Computed values

crystal	symmetry	functional	remark	result
Gd(OH)S·H2O	Cm	r²SCAN+rVV10	-	total spin moment 0.00 μB per formula unit
SrAgCrF6	P-31c	PBE+U	another spin order may be lower	net magnetisation 3.00 μB per formula unit
Al8Cr7Se20	C2/m	r²SCAN+rVV10	the magnetic order is undecided	magnetic moment per formula unit 26.00 μB
KY2AgS4	R3m	r2SCAN meta-GGA	-	net moment per formula unit 0.00 μB
HfTiTaB6	P63/mmc	r2SCAN meta-GGA	-	total spin moment 0.00 μB/formula unit
MgHfSn	P63/mmc	r2SCAN meta-GGA	-	net moment 0.88 μB/formula unit
Fe6ZnInH2	Fm-3m	r2SCAN meta-GGA	-	magnetic moment per formula unit 14.92 μB
Zn2TeSe	P-4m2	HSEsol	-	total spin moment per formula unit 0.00 μB
cobalt metaphosphate	P-31m	r2SCAN meta-GGA	not the ground state	magnetic moment 3.00 μB per formula unit
Li2EuRh2	I4/mmm	r2SCAN meta-GGA	-	total spin moment per formula unit 5.8 μB
TiRhAl	Pnma	r2SCAN meta-GGA	-	magnetic moment 0.43 μB per formula unit
K2NaSb	P63/mmc	r2SCAN meta-GGA	-	net magnetic moment 0.00 μB/formula unit
Ag2VF6	P42/mnm	r²SCAN+U	-	total spin moment per formula unit 0.00 μB
Li3PaSe4	P2/c	r2SCAN meta-GGA	-	net moment 0.00 μB/formula unit
BaZnSi	P63/mmc	DFT (PBE)	-	magnetic moment 0.00 μB per formula unit
Ru4GeSi	P-6m2	r²SCAN+rVV10	another spin order may be lower	net magnetisation 2.57 μB per formula unit
Co3Tc	Pm-3m	WC	another spin order may be lower	magnetic moment per formula unit 1.22 μB
Ti3Zn2In	P4/mmm	r2SCAN meta-GGA	-	magnetic moment 0.00 μB per formula unit
Hf2ZrCrN4	Pmmm	AM05	another spin order may be lower	net magnetisation per formula unit 2.58 Bohr magnetons
Co4Al3Si	P4/mmm	DFT (PBEsol)	-	total magnetic moment 1.13 μB/formula unit
CsPtTe	Pnma	r2SCAN meta-GGA	-	magnetic moment 0.00 μB/formula unit
TaCo2Ga	P4/mmm	r2SCAN meta-GGA	another spin order may be lower	total magnetic moment 2.01 μB/formula unit
Ti2MnFePt4	Cmmm	r²SCAN+rVV10	another spin order may be lower	net moment per formula unit 6.68 μB
lithium pertechnetate	F-43m	HSEsol	-	magnetic moment per formula unit 0.00 μB